Calculated properties

F6 K4 Mn1(12-32) slab (space group No. 167) by r2SCAN+U => E_surf 0.40 J m⁻²
Cu1 Hf1 Si1(013) slab (space group No. 62) by r2SCAN meta-GGA => E_surf 2.07 J m⁻²
Fe5 Si3(112) slab (space group No. 140) by DFT (PBEsol) => E_surf 2.28 J m⁻²
Ir24 Ni11 Sb1(001) slab (space group No. 47) by r2SCAN meta-GGA => E_surf 2.20 J m⁻²
Fe5 Mn1 Ni6(100) slab (space group No. 12), film thickness 6.1 Å by r2SCAN meta-GGA => E_surf 2.28 J m⁻²
B2 Fe1 Rh5 Sc2(110) slab (space group No. 127), half a plane of Fe termination above ScRh2 by r2SCAN meta-GGA => E_surf 2.33 J m⁻²
ordered Mg0.2Cd0.8Te(11-20) slab (space group No. 160), film thickness 4.6 Å by DFT (PBEsol) => E_surf 0.25 J m⁻²
Co2 Pd14 S7(111) slab (space group No. 215) by r2SCAN meta-GGA => E_surf 1.10 J m⁻²
Ag5 O12 Sb4(02-21) slab (space group No. 160) by r2SCAN meta-GGA (remark: perhaps lowered by a distortion) => E_surf 0.84 J m⁻²
Mg3 Nb2 O8(111) slab (space group No. 12), half a plane of O termination above half a plane of O and Mg by r2SCAN meta-GGA => E_surf 1.04 J m⁻²
ordered Mg0.8Cd0.2Se0.1S0.9(11-20) slab (space group No. 156) by r2SCAN meta-GGA => E_surf 0.56 J m⁻²
Cu1 Ga1 Mg2 S4(110) slab (space group No. 121) by r2SCAN meta-GGA => E_surf 0.61 J m⁻²
Ga1 O6 Y3(221) slab (space group No. 36) by r2SCAN+rVV10 (remark: may be polar) => E_surf 1.44 J m⁻²
ordered PtSe0.5S0.5(100) slab (space group No. 115) by r2SCAN meta-GGA => E_surf 0.95 J m⁻²
Rb3CrF7 (space group P4/mbm), (110) surface, ending in half a plane of Rb2F2 over Rb by r2SCAN+U => E_surf 0.25 J m⁻²
Na2S2O6·2H2O(011) slab (space group No. 62), O termination above O and Na by r2SCAN meta-GGA => E_surf 0.30 J m⁻²